{"compound": "Ti2GaGe3", "space_group": "C2", "method": "r2SCAN", "ΔEf [eV per atom]": -0.38}
{"compound": "Nd2Zr2O7", "space_group": "Fd-3m", "expt.": "formation enthalpy = -967.24 kcal/mol (298 K)", "method": "optB88-vdW", "ΔEf [eV per atom]": -3.75}
{"compound": "BaLaAg4", "space_group": "Pmmm", "method": "r2SCAN", "ΔEf [eV per atom]": -0.26}
{"compound": "ordered Sc2P0.5As0.5Bi", "space_group": "P2/m", "method": "OFR2", "ΔEf [eV per atom]": -1.14}
{"compound": "rock-salt germanium selenide", "space_group": "Fm-3m", "expt.": "GeSe (Pnma): formation enthalpy = -50.3 kJ/mol (298.15 K)", "method": "r2SCAN", "ΔEf [eV per atom]": -0.14}
{"compound": "Mg2Rh5ZnAs2", "space_group": "P4/mbm", "method": "r2SCAN", "ΔEf [eV per atom]": -0.51}
{"compound": "TbPtIn", "space_group": "P-62m", "method": "r2SCAN", "ΔEf [eV per atom]": -1.14}
{"compound": "BeGa2SnP4", "space_group": "I-42m", "method": "r2SCAN", "ΔEf [eV per atom]": -0.41}
{"compound": "BaSrTiF6", "space_group": "P2_1/m", "method": "r²SCAN+U", "ΔEf [eV per atom]": -3.77}
{"compound": "Be3SnTe4", "space_group": "Pm", "method": "r²SCAN+rVV10", "ΔEf [eV per atom]": -0.31}
{"compound": "ScNbC2", "space_group": "P6_3/mmc", "method": "PBEsol", "ΔEf [eV per atom]": -0.60}
{"compound": "AgCuFe2O4", "space_group": "P-6m2", "method": "PBEsol", "ΔEf [eV per atom]": -0.94}
{"compound": "HfNb2ON4", "space_group": "Cmc2_1", "method": "r2SCAN", "ΔEf [eV per atom]": -1.70}
{"compound": "Co2AlGe", "space_group": "P4/mmm", "method": "r2SCAN", "ΔEf [eV per atom]": -0.24}
{"compound": "Mg3Y4Sn", "space_group": "R-3m", "method": "MACE-MPA-0 (machine-learned potential)", "ΔEf [eV per atom]": -0.29}
{"compound": "BaMo3Te3", "space_group": "P63/m", "method": "r²SCAN+rVV10", "ΔEf [eV per atom]": -0.73}
{"compound": "GdZr6WO16", "space_group": "I422", "method": "HSEsol", "ΔEf [eV per atom]": -3.43}
{"compound": "Mn3Pd2Ga", "space_group": "C2/m", "method": "r2SCAN", "ΔEf [eV per atom]": -0.39}
{"compound": "ordered HgSe0.25Te0.75", "space_group": "P3m1", "method": "PBEsol", "ΔEf [eV per atom]": -0.15}
{"compound": "Ta4Nb3Ru", "space_group": "P4/mmm", "method": "r2SCAN", "ΔEf [eV per atom]": -0.14}
{"compound": "TlFe(SeO4)2", "space_group": "R-3", "method": "r²SCAN+U", "ΔEf [eV per atom]": -1.04}
{"compound": "Zr2TiPd9", "space_group": "P4/mmm", "method": "r2SCAN", "ΔEf [eV per atom]": -0.77}
{"compound": "NbNiPt5", "space_group": "P4/mmm", "method": "r2SCAN", "ΔEf [eV per atom]": -0.42}
{"compound": "Hf2TaS3Te3", "space_group": "Cm", "system": "sheet, 1 layer", "method": "r²SCAN+D3(BJ)", "ΔEf [eV per atom]": -1.12}